With HSE, we obtain for NiAs-type MgTe (112̄4) (outermost layer MgTe, subsurface MgTe, from the bulk band edges) a surface EA of 3.7 eV.
With HSE, we obtain for TlScMo₂O₈ (0001) (space group P3̄m1) (outermost layer half a plane of Tl, subsurface O, from the bulk band edges) a surface EA of 3.2 eV.
Calculations on rock-salt CsH (100) (outermost layer CsH, subsurface CsH, from the bulk band edges) with r2SCAN+rVV10 yield a surface EA of 0.8 eV.
With r²SCAN, we obtain for Ba₅Ta₄O₁₅ (011̄1) (space group P3̄m1) (outermost layer BaO, subsurface Ba, from the bulk band edges) a surface EA of 0.7 eV.
Calculations on the (010) surface of Rb2BeF4 (space group Pnma) (ending in F over Rb2BeF2, from the bulk band edges) with r²SCAN yield a surface EA of 0.2 eV.
With HSE, we obtain for the (100) surface of Mg6SiO8 (space group Fm-3m) (ending in Mg2SiO4 over O, from the bulk band edges) a surface EA of 0.1 eV.
With HSE, we obtain for Zr₆O₁₁ (100) (space group Pmm2) (outermost layer ZrO₂ (out of Zr₃O₆), subsurface Zr₃O₅, from the bulk band edges) a surface EA of 2.2 eV.
Calculations on La₂Bi₄O₉ (201) (space group C2) (outermost layer O, subsurface Bi and O, from the bulk band edges) with HSE yield a surface EA of 3.0 eV.